DFT results

Formula; Symmetry; Theory; Average Bader charge of K [e]; Average Bader charge of Cr [e]; Average Bader charge of As [e]; Average Bader charge of O [e]
K3Cr(AsO4)2; P-3m1; r²SCAN+U; 0.86; 2.00; 2.82; -1.28